formula  symmetry  functional  highest r2SCAN phonon frequency [cm-1]  minimum r2SCAN phonon frequency at cell-doubling zone-boundary points (negative if imaginary) [cm-1]  ratio of the frequencies just above and just below the lowest phonon gap in r2SCAN (1 for a gapless spectrum)  harmonic vibrational heat capacity per unit volume at 298 K calculated with r2SCAN [MJ/(m³·K)]
intermetallic Ni3Sn4  C2/m, #12  r2SCAN, harmonic  245  58  1.07  2.235
titanium vanadium boride TiVB2  Amm2, #38  r2SCAN, harmonic  793  196  1.35  2.882